DFT results

ZnB2O4 in I-4, temperature: 300 by Boltzmann equation in the hybrid HSE06 -> mean lattice thermal conductivity in HSE06 at 300 K 29.0 W/(m K), lattice thermal conductivity in its worst direction at 300 K by the Boltzmann equation in HSE06 28.81 W/(m K), ratio of the best direction's lattice thermal conductivity to the worst's at 300 K by the Boltzmann equation in HSE06 1.02, mean width of the phonons, as a share of their frequency, at 300 K by the Boltzmann equation in HSE06 0.96 %, share of the lattice thermal conductivity that is tunnelling between modes at 300 K by the Boltzmann equation in HSE06 0.76 %